r²SCAN+rVV10 run on BaAu2SnSeS3 (space group P1) finished: Cv (T = 50 K) = 88.0 J/(mol K), Cv (T = 100 K) = 134.4 J/(mol K), Cv (T = 200 K) = 174.4 J/(mol K), Cv (T = 298 K) = 187.2 J/(mol K), Cv (T = 600 K) = 196.0 J/(mol K), Cv (T = 1000 K) = 198.4 J/(mol K)